amorphous Si76Al16B8 oxide / r2SCAN+rVV10 (remark: a learned potential made the glass) / density 2.225 g/cm³ / Young's modulus 65.194 GPa / mean coordination of the cations 3.912 / mean bond length 1.622 Å / formation energy -2.949 eV/atom
Al1 Ga1 Ni2 Rh2 Ti2 [P4̄m2] / DFT-r2SCAN / wavelength (dip in reflectance) 440 nm / reflectance (dip in reflectance) 50 %